r2SCAN with HSE06 band edges gives antisite cadmium on the silver sublattice (CdAg) in wurtz-stannite AgCd2GaS4 (remark: further charges may be stable) a transition level above valence band (+1/0) of 2.19 eV and a transition level below conduction band (+1/0) of 0.03 eV.

DFT (r2SCAN) predicts that Sr4NF5 (Immm) has a highest phonon frequency of 473 cm-1, a highest longitudinal phonon frequency at gamma of 473 cm-1, a mean phonon frequency of 207 cm-1, a Debye temperature of the mean phonon frequency of 397 K, a widest phonon gap of 0 cm-1 and a zero point energy of 38.5 meV/atom.

r2SCAN+rVV10 gives a self-trapped hole (STH) in Hg4BeSe5 (I-4) (remark: no self-trapped carrier was found) a trapping energy of 0.00 eV.

DFT (r2SCAN) gives Sc3MgRu2 (P4/mmm) a volume of 18.9 Å³ per atom.